r2SCAN gives orthorhombic Ca2CoRhN2 [#47] a mean Bader charge on calcium atoms of 1.44 e, a mean Bader charge on cobalt atoms of 0.25 e, a mean Bader charge on rhodium atoms of -0.18 e and a mean Bader charge on nitrogen atoms of -1.48 e.

r²SCAN+rVV10 gives orthorhombic RbPbPaS4 [#74] a ⟨V_Bader⟩(Rb) of 28.6 Å^3, a ⟨V_Bader⟩(Pb) of 26.4 Å^3, a ⟨V_Bader⟩(Pa) of 19.1 Å^3 and a ⟨V_Bader⟩(S) of 34.0 Å^3.

r2SCAN predicts that tetragonal V4CoIr5 [#123] has a net spin moment of 0.26 μ_B/atom.

r2SCAN predicts that rhombohedral LiC3O3N3H3Cl [#160] (remark: signs depend on the cell's orientation) has a second-order non-linear optical coefficient d22 of 1.53 pm/V, a second-order non-linear optical coefficient d31 of 0.37 pm/V and a second-order non-linear optical coefficient d33 of 0.16 pm/V.

r²SCAN+rVV10 gives the (001) surface of YAgTe2 [P-421m] (ending in 2 Te over Y) an E_surf of 0.52 J m⁻².

r2SCAN gives tetragonal CaCuN [#131] (for T = 600 K) an a-axis lattice thermal conductivity of a single 100 nm grain of 5.6 W/m·K, a phonon thermal conductivity in the b direction inside one 100 nm grain of 5.6 W/m·K and a lattice thermal conductivity along the c axis within a single 100 nm grain of 2.1 W/m·K.

r²SCAN+U predicts that monoclinic NaGeWO5 [#15] has a hole mass 4° off the c-axis of 1.5 m_e, a hole effective mass mh* at 4° from the (100) normal of 5.8 m_e and a b-axis hole mass mh,b of 13 m_e.

PET-OMat-S (machine-learned potential) gives monoclinic Ba3Al2GeSi [#12] a bulk modulus of 33 GPa.

r2SCAN predicts that rhombohedral YMgSe2 [#160] has a formation energy of -1.70 eV/atom.

r²SCAN+D4 gives tetragonal Al3P2As [#119] (+1% isotropic strain within the (001) plane) an atomic volume of 21.3 Å³/atom.

r²SCANh gives monoclinic ordered TlHf0.125Ti0.875WO5F [#8] a formation energy of -2.58 eV/atom.

r²SCAN+rVV10 predicts that tetragonal Sr2ZnO2Br2 [#139] has a mh* (ab plane) of 0.49 m_e.

r2SCAN gives orthorhombic ordered In0.5Ga0.5N [#33] a net spin moment of 0.00 μ_B/atom.

HSE06 gives the rhombohedral RbScO2 (10-11) surface [#166] (top layer half a plane of Rb, then O, from the bulk band edges) a surface ionisation energy of 3.02 eV.

r²SCAN+rVV10 predicts that tetragonal Ba2PdAg3Sb4 [#115] has a DOS at the Fermi level of 0.44 per eV per atom.

PBEsol predicts that tetragonal ordered Ba0.5Sr0.5WO4 [#82] (remark: doubtful) has a CBM effective mass of 1.94 m_e.